Simulation summary

KNa<sub>2</sub>HgF<sub>6</sub> (potassium sodium mercury fluoride) (R3) by r2SCAN -> distance to the convex hull 65 meV/atom, E<sub>coh</sub> per atom 3.15 eV/atom, total DOS at the Fermi energy 1.00 per eV per atom, band-structure Sommerfeld coefficient γ<sub>band</sub> 23.5 mJ/(mol K²), volumetric mass density 4.22 g/cm³, formation enthalpy with spin-orbit coupling -2.282 eV/atom
NbAlB<sub>3</sub> (niobium aluminum boride) (Cmcm) by r2SCAN -> distance to the convex hull 103 meV/atom, E<sub>coh</sub> per atom 6.12 eV/atom, total DOS at the Fermi energy 0.26 per eV per atom, band-structure Sommerfeld coefficient γ<sub>band</sub> 3.05 mJ/(mol K²), volumetric mass density 5.31 g/cm³
ScSn<sub>2</sub>TaO<sub>6</sub> (scandium tin tantalum oxide) (Amm2) by r2SCAN -> minimum optical phonon frequency ω<sub>min</sub> at the Γ point (imaginary modes negative) 65.50 1/cm, directionally averaged linear coefficient of thermal expansion (CTE) at 300 K 5.023 10⁻⁶/K, mode-averaged Grüneisen parameter at T = 300 K 0.647, C<sub>p</sub> at 300 K 202.1 J/(mol K), absolute entropy at 298.15 K 236.8 J/(mol K)
Sc-Co-In compound Sc<sub>4</sub>CoIn<sub>3</sub> (P4/mmm) by r2SCAN -> distance to the convex hull 1 meV/atom, E<sub>coh</sub> per atom 4.02 eV/atom, total DOS at the Fermi energy 0.39 per eV per atom, band-structure Sommerfeld coefficient γ<sub>band</sub> 7.36 mJ/(mol K²), volumetric mass density 5.84 g/cm³
Mg-La-Ni compound Mg<sub>2</sub>LaNi (Cmcm) by PBEsol+DMFT -> Sommerfeld constant 6.628 mJ/(mol K²)
MgRh14Cu (P4/mmm) by r2SCAN -> distance to the convex hull 45 meV/atom, E<sub>coh</sub> per atom 5.14 eV/atom, total DOS at the Fermi energy 1.32 per eV per atom, band-structure Sommerfeld coefficient γ<sub>band</sub> 49.9 mJ/(mol K²), volumetric mass density 11.55 g/cm³
Ti<sub>6</sub>N (titanium nitride) (P-31m) by PBEsol+DMFT -> Sommerfeld constant 19.327 mJ/(mol K²)
Tc<sub>3</sub>NiP<sub>4</sub> (technetium nickel phosphide) (Pm) by r2SCAN -> distance to the convex hull 0.0 meV/atom, E<sub>coh</sub> per atom 5.25 eV/atom, total DOS at the Fermi energy 0.23 per eV per atom, band-structure Sommerfeld coefficient γ<sub>band</sub> 4.32 mJ/(mol K²), volumetric mass density 7.47 g/cm³
NiAl with Sb on 1 of 10 Al sites by r2SCAN (remark: it fails the test of stability) -> volume change on formation from the elements -13.4 %, formation energy relative to the pure elements -0.569 eV/atom, energy with respect to the most stable combination of other phases 0.065 eV/atom
Ca<sub>2</sub>Cu<sub>3</sub>ZnGe<sub>4</sub> (calcium copper zinc germanide) (P-4m2) by r2SCAN -> distance to the convex hull 31 meV/atom, E<sub>coh</sub> per atom 3.67 eV/atom, total DOS at the Fermi energy 0.32 per eV per atom, band-structure Sommerfeld coefficient γ<sub>band</sub> 7.6 mJ/(mol K²), volumetric mass density 5.92 g/cm³
Rh7Al3 (C2/m) by r2SCAN -> distance to the convex hull 83 meV/atom, E<sub>coh</sub> per atom 5.50 eV/atom, total DOS at the Fermi energy 0.61 per eV per atom, band-structure Sommerfeld coefficient γ<sub>band</sub> 14.3 mJ/(mol K²), volumetric mass density 9.78 g/cm³
TiGe<sub>2</sub>O<sub>6</sub> (C2/c) by r²SCAN, harmonic -> first phonon band gap edge ratio from r2SCAN (upper/lower, 1 when there is no gap) 1.1, zero-point energy (r2SCAN) 78.4 meV/atom, vibrational contribution to the entropy at 298 K using the r²SCAN functional 160.2 J/(mol K)